Calculated properties

| compound | space group | case | functional | lifetime of electrons at 2 eV by G0W0 [fs] | inelastic mean free path of electrons at 2 eV by G0W0 [nm] | lifetime of holes at 2 eV by G0W0 [fs] | inelastic mean free path of holes at 2 eV by G0W0 [nm] | inelastic mean free path of electrons at 5 eV by G0W0 [nm] |
|---|---|---|---|---|---|---|---|---|
| CaRhAs2 | Cmcm | start: r²SCAN | G₀W₀@r2SCAN | 7.74 | 4.7 | 5.2 | 1.4 | 1.0 |